First-principles data

GGA-PBEsol gives Co₃Ni (space group #194) a unit cell volume of 82.96 Å³ and a number of formula units Z of 2.
optB86b-vdW gives Rh₂TiSn (space group #139) a unit cell volume of 124.2 Å³, a number of atoms in the cell of 8 and a volume per atom of 15.52 Å³.
r²SCAN predicts that Ni₅RhGe₂ (space group #55) has a unit cell volume of 185.4 Å³ and a number of formula units Z of 2.
r²SCAN predicts that CaCdSn (space group P-62m) has a unit cell volume of 238.2 Å³ and a number of formula units Z of 3.